## Ca1 Mg5 Pd6 (No. 10)
r²SCAN results
absorption cross section per unit volume of a small sphere in water from 400 to 700 nm: 31 μm²/μm³
absorption cross section per unit volume of a small sphere in water from 700 to 1350 nm: 3.8 μm²/μm³

## Mn1 Sb1 Ti1 (No. 129)
SevenNet-l3i5 (machine-learned potential) results
ΔE_f: -0.4 eV/atom